Crystal	Space group	System	Method	Remark	Result
C$_{30}$H$_{28}$N$_{2}$O$_{14}$Zn$_{3}$	P$\bar{1}$	-	r2SCAN+rVV10	-	enthalpy of formation -0.5 eV/atom
ordered Hf$_{0.5}$Zr$_{0.5}$O$_{2}$	Pc	Al$_{Hf}$-Sr$_{Hf}$ associate, an ordered alloy	hybrid DFT (HSE06)	the host may rearrange around Al_Hf–Sr_Hf(0); the host may rearrange around Al_Hf–Sr_Hf(-1)	transition level ε(0/1−) measured from the VBM 0.78 eV; transition level ε(0/1−) measured down from the CBM 4.81 eV
Nb$_{2}$O$_{4}$Sr	Pbcm	N$_{O}$, site 8e at 0.01 0.14 0.5, in the growth that favours it most	r2SCAN with HSE06 band edges	-	defect formation enthalpy with the Fermi energy at midgap 0.41 eV
CuNdSe$_{2}$	P2$_{1}$/c	-	DFT (r2SCAN)	-	bulk-to-shear modulus ratio 1.96; longitudinal acoustic velocity 4.11 km s⁻¹; v$_{t}$ 2.26 km s⁻¹; average speed of sound 2.52 km s⁻¹; Debye temperature 266 K; amorphous limit of the lattice thermal conductivity 0.60 W m-1 K-1